formula	space group	theory	result
K<sub>3</sub>VMo<sub>3</sub>O<sub>13</sub>·2H<sub>2</sub>O	C2/m	r2SCAN shifted to the HSE06 gap	n<sub>∞</sub> 1.93; ε<sub>inf</sub> 3.74; real part of the complex refractive index at 589 nm 1.99; static electronic birefringence 0.035; 589 nm birefringence 0.035; V<sub>d</sub> 25
ordered Ba<sub>0.5</sub>Sr<sub>0.5</sub>TiN<sub>2</sub>	P4mm	r2SCAN shifted to the HSE06 gap	n<sub>∞</sub> 2.63; ε<sub>inf</sub> 6.90; real part of the complex refractive index at 589 nm 2.92; static electronic birefringence 0.059; 589 nm birefringence 0.112; optical absorption edge at 1 μm⁻¹ (direct transitions only) 1.98 eV
K2AgRhBr6	P-3m1	r2SCAN+rVV10 shifted to the HSE06 gap	n<sub>∞</sub> 1.99; ε<sub>inf</sub> 3.96; real part of the complex refractive index at 589 nm 2.11; static electronic birefringence 0.005; 589 nm birefringence 0.030; optical absorption edge at 1 μm⁻¹ (direct transitions only) 2.48 eV
Rb2RhF5	P4/mmm	r2SCAN shifted to the HSE06 gap	n<sub>∞</sub> 1.50; ε<sub>inf</sub> 2.25; real part of the complex refractive index at 589 nm 1.51; static electronic birefringence 0.042; 589 nm birefringence 0.047; V<sub>d</sub> 49
CsAtCl<sub>2</sub>	R-3m	r2SCAN+rVV10 shifted to the HSE06 gap	n<sub>∞</sub> 1.93; ε<sub>inf</sub> 3.74; real part of the complex refractive index at 589 nm 2.00; static electronic birefringence 0.534; 589 nm birefringence 0.625; V<sub>d</sub> 18
K<sub>2</sub>TcF<sub>6</sub>	P4<sub>2</sub>/mnm	r2SCAN shifted to the HSE06 gap	n<sub>∞</sub> 1.44; ε<sub>inf</sub> 2.08; real part of the complex refractive index at 589 nm 1.45; static electronic birefringence 0.013; 589 nm birefringence 0.014; V<sub>d</sub> 62
BaCaFeSe3	Cmcm	r2SCAN+rVV10 shifted to the HSE06 gap	n<sub>∞</sub> 2.30; ε<sub>inf</sub> 5.28; real part of the complex refractive index at 589 nm 2.46; static electronic birefringence 0.021; 589 nm birefringence 0.112; optical absorption edge at 1 μm⁻¹ (direct transitions only) 2.50 eV
V<sub>4</sub>O<sub>9</sub>	Cmmm	r2SCAN+U shifted to the HSE06 gap	n<sub>∞</sub> 2.42; ε<sub>inf</sub> 5.86; real part of the complex refractive index at 589 nm 2.75; static electronic birefringence 0.445; 589 nm birefringence 0.734; optical absorption edge at 1 μm⁻¹ (direct transitions only) 2.08 eV